A15 Mo3Ge; r²SCAN (remark: without LO-TO splitting); highest-frequency Γ mode without LO–TO splitting 263 cm⁻¹
Rb2NbO3F in I4mm; r²SCAN (remark: has imaginary modes; without LO-TO splitting); highest-frequency Γ mode without LO–TO splitting 794 cm⁻¹